Computed values

## CaIrNi (space group Imma)
optPBE-vdW results
589 nm reflectivity: 64.73 %
optical constant n at 589 nm: 2.240
imaginary refractive index (589 nm): 3.861
optical constant n at 193 nm: 1.337
imaginary refractive index (193 nm): 1.810

## HIrS$_2$ (space group Pmn2$_1$)
r2SCAN+D3(BJ) results
remark: doubtful
589 nm reflectivity: 39.03 %
optical constant n at 589 nm: 3.070
imaginary refractive index (589 nm): 1.891